At the r2SCAN level, alpha-quartz-type GaAsO4 (space group P3_121, No. 152) shows an isochoric heat capacity (50 K) of 21.6 J/(mol K), an isochoric heat capacity (100 K) of 48.0 J/(mol K), an isochoric heat capacity (200 K) of 84.0 J/(mol K), an isochoric heat capacity (298 K) of 105.6 J/(mol K), an isochoric heat capacity (600 K) of 133.8 J/(mol K) and an isochoric heat capacity (1000 K) of 143.4 J/(mol K). As measured, GaAsO4 (P3121) has a heat capacity of 118.26 J/(mol K) (298 K).

At the r²SCAN+rVV10 level, rhombohedral ScBr3 (space group R-3, No. 148) shows an isochoric heat capacity (50 K) of 42.8 J/(mol K), an isochoric heat capacity (100 K) of 72.0 J/(mol K), an isochoric heat capacity (200 K) of 90.4 J/(mol K), an isochoric heat capacity (298 K) of 95.2 J/(mol K), an isochoric heat capacity (600 K) of 98.8 J/(mol K) and an isochoric heat capacity (1000 K) of 99.2 J/(mol K). Measurements on it find a heat capacity of 95.3 J/(mol K) (298.15 K).

According to r²SCAN+rVV10, rhombohedral CrHf3Se8 (space group R-3m, No. 166) has an isochoric heat capacity (50 K) of 103 J/(mol K), an isochoric heat capacity (100 K) of 209 J/(mol K), an isochoric heat capacity (200 K) of 271 J/(mol K), an isochoric heat capacity (298 K) of 286 J/(mol K), an isochoric heat capacity (600 K) of 296 J/(mol K) and an isochoric heat capacity (1000 K) of 298 J/(mol K).

At the r²SCAN+U+rVV10 level, C4H6NiO6 (space group P21/c) shows an isochoric heat capacity (50 K) of 29 J/(mol K), an isochoric heat capacity (100 K) of 78 J/(mol K), an isochoric heat capacity (200 K) of 139 J/(mol K), an isochoric heat capacity (298 K) of 185 J/(mol K), an isochoric heat capacity (600 K) of 280 J/(mol K) and an isochoric heat capacity (1000 K) of 342 J/(mol K).

According to r2SCAN, LiMgPdSn-type MnFeCoSi has an isochoric heat capacity (50 K) of 6.8 J/(mol K), an isochoric heat capacity (100 K) of 36.8 J/(mol K), an isochoric heat capacity (200 K) of 74.4 J/(mol K), an isochoric heat capacity (298 K) of 86.8 J/(mol K), an isochoric heat capacity (600 K) of 96.4 J/(mol K) and an isochoric heat capacity (1000 K) of 98.4 J/(mol K).

At the r²SCAN+U level, rhombohedral MgNi2IrO6 (space group R3, No. 146) shows an isochoric heat capacity (50 K) of 17 J/(mol K), an isochoric heat capacity (100 K) of 63 J/(mol K), an isochoric heat capacity (200 K) of 144 J/(mol K), an isochoric heat capacity (298 K) of 188 J/(mol K), an isochoric heat capacity (600 K) of 231 J/(mol K) and an isochoric heat capacity (1000 K) of 242 J/(mol K).

At the r²SCAN+rVV10 level, monoclinic Ca2YAgSe4 (space group P2/m, No. 10) shows an isochoric heat capacity (50 K) of 80.0 J/(mol K), an isochoric heat capacity (100 K) of 146.4 J/(mol K), an isochoric heat capacity (200 K) of 183.2 J/(mol K), an isochoric heat capacity (298 K) of 192.0 J/(mol K), an isochoric heat capacity (600 K) of 197.6 J/(mol K) and an isochoric heat capacity (1000 K) of 199.2 J/(mol K).

At the r2SCAN level, rhombohedral SrGe7P12 (space group R-3, No. 148) shows an isochoric heat capacity (50 K) of 102 J/(mol K), an isochoric heat capacity (100 K) of 230 J/(mol K), an isochoric heat capacity (200 K) of 378 J/(mol K), an isochoric heat capacity (298 K) of 436 J/(mol K), an isochoric heat capacity (600 K) of 482 J/(mol K) and an isochoric heat capacity (1000 K) of 492 J/(mol K).